Simulation summary

lead cadmium selenide PbCd₃Se₄ in Cm, no. 8; r²SCAN; unit cell volume (Z = 2): 471.0 Å³; volume per atom: 29.44 Å³
LuHf2NbO8 in I-4m2; HSE06; unit cell volume: 318.6 Å³; number of atoms in the cell: 24; volume per atom: 13.28 Å³